* MgTi2V in P4/mmm: DFT-r2SCAN magnon bandwidth 367 meV
* SmRu2 in P6_3/mmc: DFT-r2SCAN magnon bandwidth 348 meV
* BaNiRuAs2 in I-4m2: DFT-r2SCAN magnon bandwidth 126 meV